Calculated properties

According to DFT (r2SCAN), HfTi2NiPd3As4 (#6) has a size of the Ni NMR quadrupolar coupling CQ of 4.11 MHz and a position of the highest-frequency peak in the nickel NQR spectrum of 2.06 MHz.
According to DFT (r2SCAN), Li2CeNpSe4 (#10) has an electron DOS effective mass of 0.46 m₀, an effective density of states in the conduction band at 300 K of 8e+18 per cm³, an energy difference from the first conduction band to the next with the same spin of 0.03 eV, an E_CBM(opposite spin) − E_CBM of 0.42 eV, a density-of-states mass md* for holes of 16 m₀ and an effective DOS Nv (T = 300 K) of 1.6e+21 per cm³.
According to r2SCAN with HSE06 band edges, O vacancy in HfO2 (P42/nmc) (remark: further charges may be stable) has a (0/2+) defect level above the top of the valence band of 4.61 eV and a (0/2+) defect level below the bottom of the conduction band of 1.76 eV.
At the DFT (r2SCAN) level, Fe6RhIr3 (P21/m) shows a Rh spin moment magnitude (with SOC) of 1.12 μ_B, an Ir spin moment magnitude (with SOC) of 0.95 μ_B and a total spin magnetic moment with spin-orbit coupling of 22.94 μB per formula unit.
At the LMBJ level, B2 MgO (at 16 gigapascals) shows a computed lowest direct band-gap energy E_dir of 6.835 eV. When MgO (rocksalt, Fm-3m) at ambient pressure is measured, the band gap is 7.5 eV (direct).
At the DFT (PBEsol) level, MgLa3Y2 (#123) (ε_[110] = -0.75%, uniaxial) shows an average lateral strain of 0.268 %.
At the HSE06 with spin–orbit coupling level, electrons in GeTa2O6 (Cc) shows a thermopower at 600 K for a doping level of 1e+18 cm⁻³ of -758 μV/K, a thermopower at 600 K for a doping level of 1e+19 cm⁻³ of -559 μV/K, a thermopower at 600 K for a doping level of 1e+20 cm⁻³ of -361 μV/K and a thermopower at 600 K for a doping level of 1e+21 cm⁻³ of -163 μV/K.
According to r2SCAN+rVV10, RbTbCdBr6 (P-31c) has an electron DOS effective mass of 1.1 m₀, an effective density of states in the conduction band at 300 K of 2.8e+19 per cm³, an energy distance from the lowest conduction band to the next of 0.00 eV, a hole effective mass mh* of 6.7 m₀, a density-of-states mass md* for holes of 9.0 m₀ and an effective DOS Nv (T = 300 K) of 6.8e+20 per cm³.
At the DFT (r2SCAN) level, Eu2NiRhIn4 (Amm2) shows an intraband plasma frequency of 3.52 eV, a vF,rms of 3.88 ×10⁵ m/s, a product of electrical resistivity ρ and carrier mean free path λ of 17.6 ×10⁻¹⁶ Ω m², a minimum unscreened plasma frequency of 3.36 eV, an ωp,max of 3.82 eV and a resistivity × MFP along the best axis of 13.9 ×10⁻¹⁶ Ω m².
At the r2SCAN+rVV10 level, La2CoSe (Cmcm) shows a largest local spin moment inside an integration sphere of 1.67 μ_B.
At the r2SCAN+rVV10 with HSE06 band edges level, the SiH/WSTe vdW heterojunction shows a ΔEc (SiH relative to WSTe) of 0.314 eV.
At the r2SCAN+rVV10 level, Ca2Cd2As2S (R-3m) shows a cell volume per atom of 23.6 Å³/atom.
According to r2SCAN with spin–orbit coupling, electron transport in ordered GeSe0.875S0.125 (#2) (remark: The undoped crystal's own electrons and holes change the coefficient by 10 μV/K or more up to 10¹⁸ per cm³ at 900 K, and the second set's often at heavier doping and lower temperature too. Those values hang on the gap, and on giving electrons and holes the same relaxation time. r2SCAN usually makes a gap too narrow. HSE06 gives these bands a gap of 1.39 eV) has a peak thermoelectric power factor per relaxation time at 300 K of 23 ×10¹⁰ W/(m K² s), a peak thermoelectric power factor per relaxation time at 600 K of 45 ×10¹⁰ W/(m K² s) and a peak thermoelectric power factor per relaxation time at 900 K of 60 ×10¹⁰ W/(m K² s).
At the DFT (r2SCAN) level, V6Mo5Ir (#71) shows a position of the reflectivity dip of 470 nm and a reflectance at the dip minimum of 56 %.
At the hybrid DFT (HSE06) level, SmScSe3 (Cmcm) (remark: 4f levels left out) shows a computed energy band gap of 0.86 eV.
According to r2SCAN+rVV10, RbNaZn2Br6 (#15) has a cell volume per atom of 34.8 Å³/atom.
At the DFT (r2SCAN) level, YTi2Sn (#63) shows a Vzz(Y) of -0.99 ×10²¹ V/m², an EFG asymmetry (Y) of 0.09, a Vzz(Sn) of 3.46 ×10²¹ V/m² and an EFG asymmetry (Sn) of 0.07.
At the r2SCAN+rVV10 level, Rb2HgSnSe4 (#121) shows a computed min. direct gap of 1.95 eV and a computed band gap in the presence of spin-orbit coupling of 1.82 eV.
At the r2SCAN+U level, Na4Mn2O5 (#70) shows a hole effective mass along the a axis of 4.4 m₀ and a hole effective mass along [010] of 6.8 m₀.
According to r2SCAN+rVV10, AlSbSe4 (#12) (temp. 300 K) has a median group speed of heat-carrying modes in the direction of poorest heat conduction of 1.2 km s⁻¹ and a median lifetime of heat-carrying phonons along the direction of lowest thermal conductivity of 61 ps.
According to r2SCAN+rVV10 with HSE06 band edges, Pd (110)/La2Zr2O7 (110) (remark: this method failed a lab check: a barrier's change between two metals on one substrate) has an n-type Schottky barrier of 2.50 eV and a p-type Schottky barrier of 3.04 eV.
According to DFT (r2SCAN), holes trapped by the film itself in glassy Ga2O3 (site-averaged) (remark: the same calculation in HSE06 failed its lab check; a learned potential made the glass) has a (+/2+) defect level above the top of the valence band of 0.23 eV, a (0/+) defect level above the top of the valence band of 0.11 eV and a (0/2+) defect level above the top of the valence band of 0.17 eV.
At the vdW-DF3-opt2 level, PdAuIn2 (#123) shows a bulk elastic modulus of 100 GPa.
According to r2SCAN+rVV10, KPrS2 (#166) (temp. 600 K) has an ω at 50% κph accumulation (100 nm grains) of 72 cm^-1 and an ω at 90% κph accumulation (100 nm grains) of 128 cm^-1.